Computed values

Within r²SCAN, orthorhombic Sc-Ga-Al-Zn compound Sc12Ga2AlZn (No. 44) is found to have a unit cell volume (32 atoms) of 680.5 Å³.

Within revTPSS, tetragonal Mg-Sc-Fe compound MgSc2Fe (No. 123) is found to have a unit cell volume of 75.72 Å³, a number of atoms in the cell of 4 and a volume per atom of 18.93 Å³.

Within PET-OMat-S (machine-learned potential), cubic Sc4Au4SnGe3 (scandium gold tin germanide) (No. 215) is found to have a unit cell volume of 255.5 Å³, a number of formula units Z of 1 and a volume per atom of 21.29 Å³.

trigonal Mg3W4Se4S4Cl6 (No. 143) was studied in r2SCAN+rVV10, where its unit cell volume equals 452.8 Å³ and its number of atoms in the cell equals 21.

Within HSE, orthorhombic CsAsO3 (No. 57) is found to have a unit cell volume of 473.8 Å³, a number of formula units Z of 4 and a volume per atom of 23.69 Å³.

orthorhombic Zr-Pt-Zn-Al compound Zr3Pt3ZnAl2 (No. 38) was studied in r²SCAN, where its unit cell volume (18 atoms) equals 317.2 Å³ and its volume per atom equals 17.62 Å³.

Within HSE, orthorhombic Zn2SeS (No. 26) is found to have a unit cell volume of 172.0 Å³ and a number of atoms in the cell of 8.

orthorhombic Ga4AlSb3As2 (No. 44) was studied in MACE-MPA-0 (machine-learned potential), where its unit cell volume equals 543.9 Å³ and its number of atoms in the cell equals 20.